Compound; Symmetry; Method; Result
Ca₂YPt; Amm2; DFT (r2SCAN); "interband ε2 (3 eV) 4.3; interband ε2 (5 eV) 5.2"
MgZr₆Zn; Pm3̄; DFT (r2SCAN); "interband ε2 (3 eV) 10; interband ε2 (5 eV) 6.2"
Ti₅Ru₄Rh; P4/mmm; DFT (r2SCAN); "interband ε2 (3 eV) 27; interband ε2 (5 eV) 14"
BiCu₂Se₃; C2/m; r²SCAN+rVV10; "interband ε2 (3 eV) 12; interband ε2 (5 eV) 8.0"
Mg₄Au₅In; P4/mmm; DFT (r2SCAN); "interband ε2 (0.5 eV) 120; interband ε2 (0.75 eV) 53; interband ε2 (1 eV) 34; interband ε2 (1.25 eV) 35; interband ε2 (1.5 eV) 35; interband ε2 (2 eV) 13"
MgZr₂Rh₂; Immm; DFT (r2SCAN); "interband ε2 (0.5 eV) 43; interband ε2 (0.75 eV) 28; interband ε2 (1 eV) 31; interband ε2 (1.25 eV) 30; interband ε2 (1.5 eV) 23; interband ε2 (2 eV) 17"
Sr₂Pd₆AlSi; C2/m; DFT (r2SCAN); "interband ε2 (3 eV) 10; interband ε2 (5 eV) 3.8"
Sc₃RhGa₂; P4/mmm; DFT (r2SCAN); "interband ε2 (3 eV) 12; interband ε2 (5 eV) 8.9"
Sc₅MgZn₄; P4/mmm; DFT (r2SCAN); "interband ε2 (3 eV) 9.9; interband ε2 (5 eV) 7.7"
PtCuZn₃; C2/c; DFT (r2SCAN); "interband ε2 (3 eV) 10; interband ε2 (5 eV) 6.6"
GaZr₂Te₄; P2/m; r²SCAN+rVV10; "interband ε2 (3 eV) 8.0; interband ε2 (5 eV) 9.8"
Y₂MgZn₃; P3̄m1; DFT (r2SCAN); "interband ε2 (3 eV) 15; interband ε2 (5 eV) 4.6"